When trigonal Sn3HgPb2S6 [P-31m] is calculated with HSE06 (remark: doubtful: the cell and its end members may not have kept one structure), the ΔE_mix vs. P-3m1 SnHgS2 and P-3m1 SnPbS2 is 66.28 meV atom⁻¹.